Crystal, Space group, Functional, Result
Ti5VC6, C2/m, GFN1-xTB (tight binding), volume of the conventional unit cell 226.7 Å³; number of atoms in the cell 24
AuZnP3, C2/m, DFT-PBEsol, volume of the conventional unit cell 358.7 Å³; number of atoms in the cell 20
hexagonal MoNbSi, P-62m, PET-OMat-S (machine-learned potential), volume of the conventional unit cell (Z = 3) 140.3 Å³; volume per atom 15.59 Å³
trigonal As2Cl9Cs3, P-3m1, r2SCAN+rVV10, volume of the conventional unit cell (14 atoms) 413.0 Å³
LaYSnSe, R3m, DFT (LDA), "volume of the conventional unit cell (hexagonal axes, 12 atoms) 331.3 Å³"
MnVB6, Cm, DFT-r2SCAN, volume of the conventional unit cell (16 atoms) 120.4 Å³
monoclinic La3Ru2Sn3, C2/m, DFT-r2SCAN, volume of the conventional unit cell 417.1 Å³; number of formula units Z 2
YNi6Ge4, R-3m, DFT-r2SCAN, "volume of the conventional unit cell (hexagonal axes, 33 atoms) 437.9 Å³"
CoNi5, P-6m2, DFT-r2SCAN, volume of the conventional unit cell (Z = 1) 63.30 Å³
Pt, -, r2SCANh, volume of the conventional unit cell 60.96 Å³; number of atoms in the cell 4
monoclinic Mo5Nb3, C2, DFT-HSE06, volume of the conventional unit cell 258.8 Å³; number of atoms in the cell 16
orthorhombic NiPSc2, Amm2, AM05, volume of the conventional unit cell (Z = 2) 130.2 Å³
orthorhombic Ge2PbTe3, Cmc2_1, r2SCAN+rVV10, volume of the conventional unit cell (Z = 4) 733.2 Å³
rhombohedral ClK2LaO12Sb4, R-3, r2SCAN+rVV10, volume of the conventional unit cell (hexagonal axes) 1007 Å³; number of formula units Z 3
orthorhombic AgAl2Sc, Pnma, DFT-r2SCAN, volume of the conventional unit cell (Z = 4) 286.9 Å³
tetragonal AlCoFe4, P4/mmm, DFT-PBEsol, volume of the conventional unit cell (Z = 1) 66.38 Å³
tetragonal Mn2O6Sn, P4_2/mnm, r2SCAN+U, volume of the conventional unit cell (18 atoms) 183.4 Å³
C4H6Cl10Ge4, P-1, r2SCAN+D3(BJ), volume of the conventional unit cell 465.1 Å³; number of formula units Z 1
monoclinic AlBN2, Cm, DFT (LDA), volume of the conventional unit cell 70.38 Å³; number of formula units Z 2
monoclinic AlAs2B3Sb2, Cm, PET-OMAD-S (machine-learned potential), volume of the conventional unit cell 285.6 Å³; number of formula units Z 2
MnAs, P63/mmc, MACE-MPA-0 (machine-learned potential), volume of the conventional unit cell (Z = 2) 66.00 Å³
monoclinic Al2Ga4O9, C2/m, DFT-r2SCAN, volume of the conventional unit cell (Z = 4) 603.6 Å³
hexagonal Cu2GeLa2Sn, P-6m2, DFT-PBEsol, volume of the conventional unit cell (6 atoms) 136.2 Å³; volume per atom 22.69 Å³
monoclinic Ag5Al6Ga, C2/m, DFT-r2SCAN, volume of the conventional unit cell (Z = 2) 396.7 Å³